Simulation summary

[r²SCAN with HSE06 band edges] Al₂GeSe (I4̄2d), Ge_Se defect (remark: further charges may be stable): no-phonon line energy for hole trapping by the defect in charge state -2 = 1.08 eV, Franck-Condon shift dFC for capture of a hole by a center of charge -2 = 0.16 eV, average phonon energy for hole capture in charge state -2 = 32 meV, lower bound to the Huang-Rhys S factor for hole capture at a centre in charge state -2 = 5.1, classical activation energy for non-radiative capture of a hole by the defect with charge -2 = 1.31 eV, emission peak energy for radiative hole capture in charge state -2 = 0.92 eV
[r2SCAN] beta-hafnium tetrafluoride: Pugh's ratio B/G = 1.71, longitudinal sound velocity vL = 6.14 km/s, vt = 3.52 km/s, average sound speed v_avg = 3.91 km/s, Debye temperature TD = 508 K, minimum lattice thermal conductivity κ_min = 1.4 W m-1 K-1